Simulation summary

When LiSc$_3$O$_4$ [Pm-3m] is calculated with r2SCAN, the photon-energy span of the optically clear window above the lowest-lying plasmon mode is 3.21 eV, the energy width of the hyperbolic regime is 0.00 eV, the C* is 12, the lightness in CIE L*a*b* colour space is 87, the a* (+ red, − green) is -10 and the b* component in CIE L*a*b* color space is 7.
We ran HSE06 on Zr3Ni3Bi4 [I-43d] and found that its calculated minimum direct energy gap is 0.86 eV, its calculated E$_{gap}$ with SO coupling is 0.47 eV and its calculated minimum vertical band gap in the presence of SOC is 0.69 eV.
We ran r2SCAN+rVV10 with HSE06 band edges on a copper vacancy (VCu) in kesterite AgCuZnSnSe$_4$ and found that its acceptor ionization energy (0/−) is 0.03 eV and its (0/−) acceptor level below the conduction band is 0.76 eV.
When Cr2Ge [P-3m1] is calculated with r2SCAN, the ρ$_{calc}$ is 6.42 g cm⁻³, the cohesive energy (E$_{coh}$) is 3.56 eV/atom and the density of states at the Fermi level is 0.39 per eV per atom.
We ran r2SCAN+rVV10 on Ag$_3$TcCl$_7$ [Cm] and found that its largest local spin moment inside an integration sphere is 1.98 Bohr magnetons.
When Sm$_3$Re$_2$O$_9$ [P-1] is calculated with r2SCAN, the bulk-to-shear modulus ratio is 2.30, the longitudinal sound velocity is 5.19 km/s, the transverse speed of sound is 2.73 km/s, the Debye sound velocity v$_D$ is 3.05 km/s, the θ$_D$ is 386 K and the minimum lattice thermal conductivity κ$_{min}$ is 1.1 W/(m·K).
We ran r2SCAN on Y$_6$Zn$_5$Ge [Cmmm] and found that its mean ε2 over 800–2500 nm (interband only, no Drude term) is 19.
When Cs2PaPu2Se6 [C2/m] is calculated with r2SCAN+rVV10, the average QTAIM charge of Cs is 0.80 e, the average QTAIM charge of Pa is 2.11 e, the average QTAIM charge of Pu is 1.74 e and the average QTAIM charge of Se is -1.20 e.